Computed values

With DFT (r2SCAN), we obtain for AgLaO2 (R-3m) a cell volume (hexagonal axes) of 233.3 Å³ and a number of atoms in the cell of 12.
With GFN1-xTB (tight binding), we obtain for AsGa4N3 (Pmm2) a cell volume (Z = 1) of 121.7 Å³ and a volume per atom of 15.21 Å³.
Calculations on HfSTe (P3m1) with rVV10 yield a cell volume of 163.0 Å³ and a number of formula units Z of 2.
With DFT (r2SCAN), we obtain for Tl3AsSe3 (R3m) a cell volume (hexagonal axes) of 632.9 Å³ and a number of atoms in the cell of 21.
With DFT (r2SCAN), we obtain for GaLuO3 (P63cm) a cell volume (Z = 6) of 357.0 Å³.
Calculations on Co2MnTa (Fm-3m) with DFT (r2SCAN) yield a cell volume of 210.2 Å³ and a number of atoms in the cell of 16.
Calculations on Bi2Ge2S5 (P-3m1) with r2SCAN+rVV10 yield a cell volume (9 atoms) of 208.9 Å³.
With DFT (r2SCAN), we obtain for Hf3ZrNi4Au2 (Amm2) a cell volume of 317.3 Å³ and a number of atoms in the cell of 20.